TaRu(110) [P4/mmm] deposited on Nb(100) [Im-3m], lattice match 4 by r2SCAN+rVV10 -> work of separation 4.55 J/m², shortest distance across 2.56 Å, contact potential 1.03 eV
Ti3Nb2Ru5 (P4/mmm) by GGA-PBEsol -> density of states within about 0.2 eV of the Fermi level 0.676 states/eV per atom
tetragonal AgIn5Te8 (No. 111), gap: HSE06, wavelength: 589, thickness: 500 by r2SCAN+rVV10 -> computed Kane energy of the transition across the least direct gap 3.40 eV
Be2SeTe (I-42d) by HISS -> computed band gap 3.2 eV
tetragonal Ir4RhTa5 (No. 123) by r2SCAN meta-GGA -> electrons per atom (filled shells, Ta 5d) 3.9, band centre from the Fermi level (filled shells, Ta 5d) -2.89 eV, electrons per atom (filled shells, Rh 4d) 8.2, band centre from the Fermi level (filled shells, Rh 4d) -3.09 eV, electrons per atom (filled shells, Ir 5d) 7.9, band centre from the Fermi level (filled shells, Ir 5d) -3.44 eV
CsK5At6 (C2/m) by r2SCAN+rVV10 -> mean Bader charge (Cs) 0.78 e, mean Bader charge (K) 0.82 e, mean Bader charge (At) -0.81 e
monoclinic AgMnO2 (No. 12) by r2SCAN+U -> net moment 0.0 μB/atom
Ba3PtS2 (I4/mmm) by r2SCAN meta-GGA -> net moment 0.0 μB/atom
tetragonal AuNbTi (No. 129), under uniaxial strain of +2.4% in the [100] direction by HSE06 hybrid DFT -> density of states within about 0.2 eV of the Fermi level 0.664 states/eV per atom, energy relative to the unstrained cell 3.154 meV/atom, uniaxial stress, positive in tension 2.807 GPa
Mg3Hg2Se3Te2 (Cm) by HISS+SOC -> mean electron mass 0.15 m_e
cubic cesium sodium lanthanum bromide by r2SCAN+rVV10 shifted to the HSE06 gap -> refractive index at long wavelengths 1.73, electronic permittivity 2.99, refractive index at 589 nm 1.76, Abbe number 33, onset of direct absorption at 1 per μm 5.59 eV, computed onset above band gap 0.08 eV
monoclinic C10H16BrCuN4S2 (No. 15) by r2SCAN+rVV10 -> hole mass (along [10−1]) 5.7 m_e
PbIn2NpBr8 (P2/m) by r2SCAN+rVV10 -> computed band gap 0.5 eV
monoclinic CoMnSe3 (No. 12) by r2SCAN+rVV10 -> density 6.30 g/cm³, energy above competing phases 74 meV/atom, cohesive energy 3.83 eV/atom, states at Fermi level 0.24 per eV per atom
B4C (Cm) by HSE06 with spin-orbit coupling where it matters, at 300 K -> density-of-states mass of the holes in HSE06 0.62 mₑ
tetragonal AlCuOSe (No. 129) by r2SCAN, from the optical spectrum -> plasma energy of the free electrons 1.97 eV
tetragonal GaZr2 (No. 140) by r2SCAN meta-GGA -> interband ε2 (3 eV) 11, interband ε2 (5 eV) 8.2
orthorhombic MgPb2SSe2(100) (No. 44), thickness t = 4.1 Å by vdW-DF3-opt2 -> surface ionization energy 5.1 eV
cubic Cs2LiCmAt6 (No. 225) by r2SCAN+rVV10 -> mean Bader basin volume (Cs) 44.4 Å³, mean Bader basin volume (Li) 4.2 Å³, mean Bader basin volume (Cm) 22.0 Å³, mean Bader basin volume (At) 57.8 Å³
rhombohedral Cu4Se3(0001) (No. 166) by r2SCAN+rVV10 -> surface energy 0.2 J/m2
monoclinic Ag2CdSSe3Si (No. 8), hole transport by r2SCAN+SOC (remark: The undoped crystal's own electrons and holes change the coefficient by 10 μV/K or more up to 10¹⁸ per cm³ at 900 K, and the second set's often at heavier doping and lower temperature too. Those values hang on the gap, and on giving electrons and holes the same relaxation time. r2SCAN usually makes a gap too narrow. HSE06 gives these bands a gap of 1.51 eV) -> Seebeck coefficient at 600 K (doping 1e+18 per cm³) 647 μV/K, Seebeck coefficient at 600 K (doping 1e+19 per cm³) 450 μV/K, Seebeck coefficient at 600 K (doping 1e+20 per cm³) 260 μV/K, Seebeck coefficient at 600 K (doping 1e+21 per cm³) 112 μV/K
Ir(110) [Fm-3m] deposited on ZrSe3(001) [P21/m] by r2SCAN+rVV10 (remark: this method failed a lab check: work of separation) -> work of separation 2.35 J/m²
BaAl2Sn2 (P4/nmm) by r2SCAN meta-GGA -> absorption of a small sphere in water (400 to 700 nm) 11 μm²/μm³, absorption of a small sphere in water (700 to 1350 nm) 4.9 μm²/μm³
monoclinic AgSbSe (No. 12) by r2SCAN+D4+SOC -> energy of formation -0.1 eV/atom
rhombohedral barium bismuth oxide, free carriers (electrons) by HSE06+SOC -> highest power factor over relaxation time (300 K) 6.8 ×10¹⁰ W/(m K² s), highest power factor over relaxation time (600 K) 20 ×10¹⁰ W/(m K² s), highest power factor over relaxation time (900 K) 39 ×10¹⁰ W/(m K² s)
monoclinic Al5Ga2N7(100) (No. 12), thickness t = 9.1 Å by HSE06 hybrid DFT (remark: doubtful: the cells may differ in a second way, such as a distortion that only some of them made, so their differences needn't come from the stated change) -> surface energy 1.6 J/m2
monoclinic Bi2O5Si2 (No. 5), NSP calculation by r2SCAN+U+rVV10 -> volume 19 Å³/atom
PbBi3O7 (C2221) by MACE-MPA-0 (machine-learned potential) (remark: without LO-TO splitting) -> top optical phonon 626 cm-1
tetragonal YTaO4 (yttrium orthotantalate) (No. 125) by HSE06+BSE -> binding energy of the lowest direct exciton 0.951 eV, refractive index at 589 nm with excitons 2.183
Y2SeS2 (Immm), holes by HSE06+SOC -> highest power factor over relaxation time (300 K) 12 ×10¹⁰ W/(m K² s), highest power factor over relaxation time (600 K) 30 ×10¹⁰ W/(m K² s), highest power factor over relaxation time (900 K) 44 ×10¹⁰ W/(m K² s)
cubic LaNi4Sr (No. 216) by r2SCAN+rVV10 -> energy of formation -0.1 eV/atom
orthorhombic BaCaO7Ta2 (No. 71), free carriers (electrons) by r2SCAN+SOC -> Seebeck coefficient at 600 K (doping 1e+18 per cm³) -588 μV/K, Seebeck coefficient at 600 K (doping 1e+19 per cm³) -390 μV/K, Seebeck coefficient at 600 K (doping 1e+20 per cm³) -200 μV/K, Seebeck coefficient at 600 K (doping 1e+21 per cm³) -47 μV/K